Task: estimate the DFT-r2SCAN result for ordered SrAu2Sn0.5Ge1.5 (space group P-4m2, No. 115).
Answer: Sr-site Vzz 1.83 ×10²¹ V/m², η of the EFG at Sr 0.18, magnitude of CQ(Sr) 13.5 MHz, highest Sr NQR frequency 2.25 MHz, Sn-site Vzz -12.5 ×10²¹ V/m² and η of the EFG at Sn 0.00

Task: estimate the r2SCANh result for CaF2 (space group Pnma).
Answer: computed band-gap energy 9.7 eV
Measurements on CaF2 (Fm-3m) find a band gap of 12.1 eV (bulk).